Computed values

We ran DFT (r2SCAN) on CuPtFeCrW$_4$ in #2 and found that its net magnetic moment per f.u. is 2.05 μ_B.
We ran DFT (r2SCAN) on InLiSe$_2$ in #166 and found that its net magnetic moment per f.u. is 0.00 μ_B.
We ran r2SCAN+rVV10 on Gd$_4$PbSe$_3$ in #139 and found that its net magnetic moment per f.u. is 0.00 μ_B.
When Mo3ReS8 in P-6m2 is calculated with PBE+D3(BJ), the net magnetic moment per f.u. is 0.2 μ_B.
When Co$_5$Si$_3$ in #65 is calculated with DFT-PBEsol (remark: other calculations of this phase find no net moment), the net magnetic moment per f.u. is 0.64 μ_B.
We ran DFT-PBE on K3VSe4 in Cmc21 and found that its net magnetic moment per f.u. is 0.00 μ_B.
When Ba2YCu4O8 in Cmmm is calculated with DFT (r2SCAN), the net magnetic moment per f.u. is 0.00 μ_B.
We ran DFT-PBEsol on Mg2Fe2SnGe in P4mm and found that its net magnetic moment per f.u. is 0.00 μ_B.
When RbVBr5 in Imm2 is calculated with r2SCAN+U+rVV10, the net magnetic moment per f.u. is 1.00 μ_B.
We ran DFT (r2SCAN) on cubic perovskite NpBaO$_3$ and found that its net magnetic moment per f.u. is 0.00 μ_B.
When FeNaO$_2$ in #12 is calculated with DFT-PBEsol, the net magnetic moment per f.u. is 0.00 μ_B.
We ran r2SCAN+rVV10 on GaClF$_2$ in #12 and found that its net magnetic moment per f.u. is 0.00 μ_B.
We ran DFT (r2SCAN) on CoInCu$_2$Se$_4$ in #121 (remark: another spin order may be lower) and found that its net magnetic moment per f.u. is 2.28 μ_B.
We ran DFT (r2SCAN) on Al$_7$Ga$_4$Sc$_3$ in #12 and found that its net magnetic moment per f.u. is 0.00 μ_B.
When Al$_9$Co$_2$Cs in #191 is calculated with DFT (r2SCAN), the net magnetic moment per f.u. is 0.00 μ_B.
We ran r2SCAN+rVV10 on Sr$_4$GeTe$_2$ in #122 and found that its net magnetic moment per f.u. is 0.00 μ_B.
We ran DFT (r2SCAN) on Ag$_4$Ca$_2$Sr in #71 and found that its net magnetic moment per f.u. is 0.00 μ_B.
We ran r2SCAN+U on V$_2$RuO$_6$ in #58 and found that its net magnetic moment per f.u. is 0.00 μ_B.
We ran SCAN+rVV10 on L12 Pt$_3$V and found that its net magnetic moment per f.u. is 1.49 μ_B.
When MoSmO$_3$ in #148 is calculated with r2SCAN+U (remark: 4f moments left out), the net magnetic moment per f.u. is 0.00 μ_B.
We ran DFT (r2SCAN) on BaTe$_2$ in #140 and found that its net magnetic moment per f.u. is 0.00 μ_B.
When CrMo$_2$TiC$_4$ in #25 is calculated with mBEEF (remark: another spin order may be lower), the net magnetic moment per f.u. is 1.09 μ_B.
When Co3SeSn2Te in R3m is calculated with DFT-PBEsol (remark: another spin order may be lower), the net magnetic moment per f.u. is 0.64 μ_B.
When Cu$_7$La$_{10}$O$_{22}$ in #65 is calculated with r2SCAN+U+rVV10, the net magnetic moment per f.u. is 0.00 μ_B.
When Ni$_2$La$_3$O$_7$ in #63 is calculated with r2SCAN+U (remark: the magnetic order is undecided), the net magnetic moment per f.u. is 3.0 μ_B.
When TbNaSi$_2$O$_6$ in #2 is calculated with DFT (r2SCAN) (remark: 4f moments left out), the net magnetic moment per f.u. is 0.00 μ_B.
When Mg2HfIr3 in Cmmm is calculated with DFT (r2SCAN), the net magnetic moment per f.u. is 0.00 μ_B.
When matlockite-type BaBrF in P4/nmm is calculated with r2SCAN+rVV10, the net magnetic moment per f.u. is 0.00 μ_B.
When CuNiCo in #129 is calculated with DFT-PBEsol, the net magnetic moment per f.u. is 2.10 μ_B.
We ran r2SCAN+rVV10 on VCr$_2$ScO$_6$ in #146 and found that its net magnetic moment per f.u. is 0.00 μ_B.
When Ti3Zn2In in Cmmm is calculated with WC, the net magnetic moment per f.u. is 0.15 μ_B.
When olivine-type SnMg$_2$Se$_4$ is calculated with r2SCAN+rVV10, the net magnetic moment per f.u. is 0.00 μ_B.